Pt4RhNb (C2/m, No. 12) was studied in r2SCAN, where its number of electrons in occupied 4d states per Nb atom equals 4.0, its occupied Nb 4d band center relative to the Fermi level equals -3.59 eV, its number of electrons in occupied 4d states per Rh atom equals 8.2, its occupied Rh 4d band center relative to the Fermi level equals -2.83 eV, its number of electrons in occupied 5d states per Pt atom equals 8.9 and its occupied Pt 5d band center relative to the Fermi level equals -3.78 eV. C11H14Cl2F4N2OOs (P-1, No. 2) was studied in r2SCAN+rVV10, where its number of electrons in occupied 2p states per F atom equals 5.6 and its fluorine 2p band centre (filled states only, valence band top at zero) equals -5.49 eV. ZnFe3V2 (P4/mmm, No. 123) was studied in r2SCAN, where its number of electrons in occupied 3d states per V atom equals 3.9, its occupied V 3d band center relative to the Fermi level equals -2.50 eV, its number of electrons in occupied 3d states per Fe atom equals 6.8, its occupied Fe 3d band center relative to the Fermi level equals -2.77 eV, its number of electrons in occupied 3d states per Zn atom equals 9.9 and its occupied Zn 3d band center relative to the Fermi level equals -7.58 eV. Within r2SCAN, Ga3IrEu2 (P6_3/mmc, No. 194) is found to have a number of electrons in occupied 5d states per Eu atom of 1.8, an occupied Eu 5d band center relative to the Fermi level of -2.88 eV, a number of electrons in occupied 4f states per Eu atom of 6.8, an occupied Eu 4f band center relative to the Fermi level of -0.43 eV, a number of electrons in occupied 5d states per Ir atom of 8.0 and an occupied Ir 5d band center relative to the Fermi level of -2.58 eV. BeSeO3·H2O (P212121) was studied in r2SCAN, where its number of electrons in occupied 1s states per H atom equals 0.4, its hydrogen 1s band centre (filled states only, valence band top at zero) equals -7.19 eV, its number of electrons in occupied 4p states per Se atom equals 2.1, its selenium 4p band centre (filled states only, valence band top at zero) equals -4.55 eV, its number of electrons in occupied 2p states per O atom equals 4.9 and its oxygen 2p band centre (filled states only, valence band top at zero) equals -3.00 eV. CuScSn2S5 (Cmc21) was studied in r2SCAN, where its number of electrons in occupied 3d states per Cu atom equals 9.7, its copper 3d band centre (filled states only, valence band top at zero) equals -2.05 eV, its number of electrons in occupied 3d states per Sc atom equals 1.7, its number of electrons in occupied 5s states per Sn atom equals 1.5, its tin 5s band centre (filled states only, valence band top at zero) equals -6.92 eV and its number of electrons in occupied 5p states per Sn atom equals 1.8. Within r2SCAN+U, Pb2V3O9 (Cc) is found to have a number of electrons in occupied 2p states per O atom of 4.8 and an oxygen 2p band centre (filled states only, valence band top at zero) of -3.46 eV. Within r2SCAN+rVV10, Tl2ThPo3 (C2/m, No. 12) is found to have a number of electrons in occupied 6p states per Tl atom of 1.1, a thallium 6p band centre (filled states only, valence band top at zero) of -3.32 eV, a number of electrons in occupied 6p states per Po atom of 4.3 and a polonium 6p band centre (filled states only, valence band top at zero) of -1.94 eV. C18H15N5O (P-1, No. 2) was studied in r2SCAN+rVV10, where its number of electrons in occupied 2p states per C atom equals 2.7, its carbon 2p band centre (filled states only, valence band top at zero) equals -5.24 eV, its number of electrons in occupied 1s states per H atom equals 0.6, its hydrogen 1s band centre (filled states only, valence band top at zero) equals -6.32 eV, its number of electrons in occupied 2p states per O atom equals 5.1 and its oxygen 2p band centre (filled states only, valence band top at zero) equals -3.68 eV. Mn2NiLi2O6 (Cmce, No. 64) was studied in r2SCAN+U, where its number of electrons in occupied 3d states per Ni atom equals 8.2, its nickel 3d band centre (filled states only, valence band top at zero) equals -2.44 eV, its number of electrons in occupied 3d states per Mn atom equals 4.8, its manganese 3d band centre (filled states only, valence band top at zero) equals -4.15 eV, its number of electrons in occupied 2p states per O atom equals 5.0 and its oxygen 2p band centre (filled states only, valence band top at zero) equals -3.14 eV. TiNaKO3 (C2/c, No. 15) was studied in r2SCAN, where its number of electrons in occupied 3p states per K atom equals 6.0, its potassium 3p band centre (filled states only, valence band top at zero) equals -12.04 eV, its number of electrons in occupied 3d states per Ti atom equals 2.1, its titanium 3d band centre (filled states only, valence band top at zero) equals -2.36 eV, its number of electrons in occupied 2p states per O atom equals 5.0 and its oxygen 2p band centre (filled states only, valence band top at zero) equals -1.56 eV. Within r2SCAN, NaSeO2Br (P2_1/m, No. 11) is found to have a number of electrons in occupied 4p states per Se atom of 2.1, a selenium 4p band centre (filled states only, valence band top at zero) of -5.62 eV, a number of electrons in occupied 4p states per Br atom of 5.7, a bromine 4p band centre (filled states only, valence band top at zero) of -0.77 eV, a number of electrons in occupied 2p states per O atom of 4.7 and an oxygen 2p band centre (filled states only, valence band top at zero) of -3.66 eV. Within r2SCAN+rVV10, C12H40As2Mn3N8S8 (P-1) is found to have a number of electrons in occupied 2p states per C atom of 2.9, a carbon 2p band centre (filled states only, valence band top at zero) of -6.46 eV, a number of electrons in occupied 4s states per As atom of 1.4, an arsenic 4s band centre (filled states only, valence band top at zero) of -13.87 eV, a number of electrons in occupied 4p states per As atom of 1.8 and an arsenic 4p band centre (filled states only, valence band top at zero) of -5.27 eV. TaSeO5 (P1, No. 1) was studied in r2SCAN, where its number of electrons in occupied 5d states per Ta atom equals 2.4, its tantalum 5d band centre (filled states only, valence band top at zero) equals -3.27 eV, its number of electrons in occupied 4p states per Se atom equals 1.7, its selenium 4p band centre (filled states only, valence band top at zero) equals -5.49 eV, its number of electrons in occupied 2p states per O atom equals 4.8 and its oxygen 2p band centre (filled states only, valence band top at zero) equals -2.44 eV. Eu2ZnSi2O7 (P-421m) was studied in r2SCAN, where its number of electrons in occupied 3p states per Si atom equals 0.8, its occupied Si 3p band center relative to the Fermi level equals -8.38 eV, its number of electrons in occupied 2p states per O atom equals 4.9 and its occupied O 2p band center relative to the Fermi level equals -6.89 eV. C12H17FN2O3 (P-1, No. 2) was studied in r2SCAN+rVV10, where its number of electrons in occupied 2p states per N atom equals 3.3, its nitrogen 2p band centre (filled states only, valence band top at zero) equals -5.65 eV, its number of electrons in occupied 2p states per F atom equals 5.2 and its fluorine 2p band centre (filled states only, valence band top at zero) equals -5.75 eV.